Computed values

Task: estimate the DFT-r2SCAN result for Ti5Pb in Cmmm.
Answer: unit-cell volume (Z = 2) 218.5 Å³

Task: estimate the DFT-HSE06 result for Cs$_{4}$B$_{6}$Sb$_{11}$ in F23.
Answer: unit cell volume 6167 Å³ and number of formula units Z 8

Q: What does DFT-PBEsol give for Cs$_{4}$CrS$_{4}$ in I-42m?
A: The cell volume is 634.6 Å³ and the number of formula units Z is 2.

Q: What does r2SCAN+D4 give for Ra5Hg3Sb in Cmmm?
A: The cell volume is 1527 Å³ and the number of formula units Z is 4.